DFT results

Crystal & Space group & Functional & Result \\
\hline
SrGeSe2 & Pmc21 & r2SCAN+rVV10 and r2SCAN & Froehlich coupling parameter of the electron polaron 1.03; electron polaron stabilization energy 22 meV; Fröhlich α (holes) 1.05; polaron binding energy E$_{p}$ (holes) 23 meV; effective LO phonon energy ħω_LO 21 meV \\
InBa$_{3}$Se$_{4}$Br & I4/mcm, No. 140 & r2SCAN+rVV10 and r2SCAN & Froehlich coupling parameter of the electron polaron 2.52; electron polaron stabilization energy 44 meV; polaron-renormalized electron effective mass 0.74 mₑ; Fröhlich α (holes) 2.98; polaron binding energy E$_{p}$ (holes) 53 meV; polaron effective mass m$_{p}$* (holes) 1.3 mₑ \\
Zn3ScAlO6 & R3m & r2SCAN meta-GGA & Froehlich coupling parameter of the electron polaron 1.45; electron polaron stabilization energy 110 meV; polaron-renormalized electron effective mass 0.49 mₑ; Fröhlich α (holes) 3.97; polaron binding energy E$_{p}$ (holes) 314 meV; effective LO phonon energy ħω_LO 75 meV \\
Sn$_{3}$PS$_{4}$F$_{3}$ & R3, No. 146 & r2SCAN meta-GGA & Froehlich coupling parameter of the electron polaron 4.37; electron polaron stabilization energy 132 meV; polaron-renormalized electron effective mass 4.6 mₑ; Fröhlich α (holes) 4.44; polaron binding energy E$_{p}$ (holes) 134 meV; polaron effective mass m$_{p}$* (holes) 4.7 mₑ \\
VScO$_{4}$ & P2/c, No. 13 & r2SCAN meta-GGA & Froehlich coupling parameter of the electron polaron 4.41; electron polaron stabilization energy 284 meV; polaron-renormalized electron effective mass 11 mₑ; Fröhlich α (holes) 3.14; polaron binding energy E$_{p}$ (holes) 200 meV; polaron effective mass m$_{p}$* (holes) 4.1 mₑ \\
AlIrZrMg & F-43m, No. 216 & r2SCAN meta-GGA & Froehlich coupling parameter of the electron polaron 0.737; electron polaron stabilization energy 20 meV; polaron-renormalized electron effective mass 1.4 mₑ; Fröhlich α (holes) 0.553; polaron binding energy E$_{p}$ (holes) 15 meV; polaron effective mass m$_{p}$* (holes) 0.85 mₑ \\
α-GaLiO$_{2}$ & - & r2SCAN meta-GGA & Froehlich coupling parameter of the electron polaron 1.89; electron polaron stabilization energy 159 meV; polaron-renormalized electron effective mass 0.61 mₑ; effective LO phonon energy ħω_LO 82 meV \\
In$_{4}$CdP$_{4}$S & R3m, No. 160 & r2SCAN+rVV10 and r2SCAN & Froehlich coupling parameter of the electron polaron 0.166; electron polaron stabilization energy 6.6 meV; polaron-renormalized electron effective mass 0.090 mₑ; Fröhlich α (holes) 0.460; polaron binding energy E$_{p}$ (holes) 18 meV \\
Mg3ZnO4 & Pm-3m & r2SCAN meta-GGA & Froehlich coupling parameter of the electron polaron 1.51; electron polaron stabilization energy 125 meV; polaron-renormalized electron effective mass 0.40 mₑ; Fröhlich α (holes) 3.17; polaron binding energy E$_{p}$ (holes) 267 meV; effective LO phonon energy ħω_LO 81 meV \\
BiSiTe$_{3}$ & P-31m, No. 162 & r2SCAN+rVV10 and r2SCAN & Froehlich coupling parameter of the electron polaron 0.525; electron polaron stabilization energy 7.9 meV; polaron-renormalized electron effective mass 0.27 mₑ; Fröhlich α (holes) 1.00; polaron binding energy E$_{p}$ (holes) 15 meV; polaron effective mass m$_{p}$* (holes) 0.85 mₑ \\
In$_{3}$BiSr$_{2}$O$_{8}$ & R3m, No. 160 & r2SCAN meta-GGA & Froehlich coupling parameter of the electron polaron 1.73; electron polaron stabilization energy 107 meV; polaron-renormalized electron effective mass 0.88 mₑ; Fröhlich α (holes) 3.11; polaron binding energy E$_{p}$ (holes) 199 meV; effective LO phonon energy ħω_LO 61 meV \\
ordered In$_{1.5}$Ga$_{0.5}$O$_{3}$ & R-3, No. 148 & r2SCAN meta-GGA & Froehlich coupling parameter of the electron polaron 0.953; electron polaron stabilization energy 69 meV; polaron-renormalized electron effective mass 0.25 mₑ; effective LO phonon energy ħω_LO 71 meV \\
Ca$_{2}$Ga$_{2}$SiO$_{8}$H$_{2}$ & I-42m, No. 121 & r2SCAN meta-GGA & Froehlich coupling parameter of the electron polaron 2.14; electron polaron stabilization energy 148 meV; polaron-renormalized electron effective mass 0.70 mₑ; effective LO phonon energy ħω_LO 67 meV \\
YInB$_{2}$O$_{6}$ & R-3, No. 148 & r2SCAN meta-GGA & Froehlich coupling parameter of the electron polaron 2.62; electron polaron stabilization energy 165 meV; polaron-renormalized electron effective mass 1.0 mₑ; Fröhlich α (holes) 4.95; polaron binding energy E$_{p}$ (holes) 323 meV; effective LO phonon energy ħω_LO 61 meV \\
BaPO$_{3}$F & P2$_{1}$/c, No. 14 & r2SCAN meta-GGA & Froehlich coupling parameter of the electron polaron 3.91; electron polaron stabilization energy 152 meV; polaron-renormalized electron effective mass 1.2 mₑ; effective LO phonon energy ħω_LO 37 meV \\
α-CdSO4 & - & r2SCAN meta-GGA & Froehlich coupling parameter of the electron polaron 2.76; electron polaron stabilization energy 127 meV; polaron-renormalized electron effective mass 0.77 mₑ; Fröhlich α (holes) 9.68; effective LO phonon energy ħω_LO 44 meV \\